HISS predicts that a (110) slab of orthorhombic Pd3InSn2 (Cmcm, orthorhombic) (12.2 Å thin film) has a work function of 4.40 eV.
DFT-r2SCAN predicts that a (11-20) slab of hexagonal LaRhSn (P-62m, hexagonal) (Sn-terminated, with 2 La beneath) has a work function of 2.76 eV.
DFT-r2SCAN gives the (010) surface of NbPd2 (Immm) (9.8 Å film) a work function of 4.37 eV.
rVV10 gives a sheet of IrSnS4 (C2/m) (1 layer) a work function of 6.38 eV.
rVV10 predicts that a nanosheet of trigonal HfTi2Se6 (P-31m, trigonal) (2L) has a work function of 5.43 eV.
DFT-r2SCAN gives a (010) slab of orthorhombic CaCuIn2 (Cmcm, orthorhombic) (16.0 Å thin film) a work function of 2.95 eV.
r2SCAN+D4 predicts that a (60-1) slab of monoclinic Th2CI3 (C2/m, monoclinic) has a work function of 3.55 eV.
DFT-r2SCAN predicts that a (11-20) slab of rhombohedral FrCrSe2 (R3m, rhombohedral) (5.8 Å thin film) has a work function of 3.19 eV.
DFT-r2SCAN gives a (111) slab of cubic Laves phase HfW2 (W-terminated, with Hf beneath) a work function of 3.25 eV.
DFT-HSE06 predicts that a (100) slab of tetragonal WZnAl2 (I-4m2, tetragonal) (7.4 Å thin film) has a work function of 4.18 eV.
r2SCAN+rVV10 gives a (0001) slab of shandite-type Pd3Pb2S2 a work function of 4.59 eV.
DFT-r2SCAN predicts that a (110) slab of orthorhombic Nb5Bi (Cmmm, orthorhombic) (terminated by a half-occupied layer of Bi, with Nb beneath) has a work function of 4.24 eV.
DFT-r2SCAN gives a (001) slab of tetragonal ScCo2Si2 (I4/mmm, tetragonal) (alternate slab termination, spin-restricted) a work function of 3.26 eV.
DFT-r2SCAN predicts that a (21-30) slab of hexagonal La5Ru19P12 (P-62m, hexagonal) (LaRu-terminated, with LaP beneath) has a work function of 3.16 eV.
DFT-r2SCAN gives a (10-10) slab of hexagonal HfMoP (P-62m, hexagonal) (Hf-terminated, with P beneath) a work function of 3.89 eV.
DFT-r2SCAN gives a (001) slab of tetragonal Nb2RuB2 (P4/mnc, tetragonal) (Ru-terminated, with 4 B beneath) a work function of 4.93 eV.
DFT-PBEsol predicts that the (010) surface of HfTi2Co4Sn2Sb (Imm2) has a work function of 4.15 eV.
DFT-r2SCAN predicts that the (101) surface of Fe5SiB2 (I4/mcm) (ending in Fe over B) has a work function of 4.26 eV.
DFT-r2SCAN predicts that a (100) slab of tetragonal Nb4WMo3 (P4/mmm, tetragonal) (terminated by 4 Nb, with WMo3 beneath) has a work function of 3.77 eV.
DFT-r2SCAN gives a (0001) slab of shandite-type Pd3Tl2S2 (terminated by a half-occupied layer of Tl, with S beneath) a work function of 4.57 eV.
DFT-r2SCAN predicts that a (001) slab of orthorhombic ScHfZr2 (Pnma, orthorhombic) (6.4 Å thin film) has a work function of 3.20 eV.
DFT-r2SCAN predicts that the (100) surface of rock-salt SnAs (Fm-3m) has a work function of 4.28 eV.
DFT-PBEsol predicts that a (0001) slab of hexagonal Pd3In (P6_3/mmc, hexagonal) (15.9 Å thin film) has a work function of 4.91 eV.
DFT-r2SCAN predicts that the (110) surface of SmPt4In (F-43m) (ending in half a plane of Pt over SmPt2In) has a work function of 4.15 eV.
DFT-r2SCAN gives a (100) slab of half-Heusler MnIrSb (terminated by a half-occupied layer of Ir, with MnSb beneath) a work function of 4.48 eV.
DFT-r2SCAN gives a (0001) slab of trigonal SrMgAu2Ga2 (P-3m1, trigonal) (Ga-terminated, with Au beneath) a work function of 4.54 eV.
DFT-r2SCAN gives a (001) slab of tetragonal Ir3Si (I4/mcm, tetragonal) (terminated by 2 Ir, with IrSi beneath) a work function of 5.24 eV.
DFT-PBEsol predicts that a (130) slab of orthorhombic Zr3NiO (Cmcm, orthorhombic) (spin polarization neglected) has a work function of 3.67 eV.
BEEF-vdW gives a (010) slab of monoclinic La3In2Ga2 (C2/m, monoclinic) (8.3 Å thin film) a work function of 3.32 eV.
DFT-r2SCAN gives a (10-12) slab of hexagonal PrAgPb (P6_3mc, hexagonal) (terminated by a half-occupied layer of Ag, with Pb and 2 Pr beneath) a work function of 3.35 eV.
DFT-r2SCAN gives a (11-20) slab of rhombohedral Zr3Ru4In (R-3m, rhombohedral) a work function of 4.24 eV.
r2SCAN+rVV10 predicts that the (111) surface of Y2CuGe3 (Fmmm) has a work function of 4.12 eV.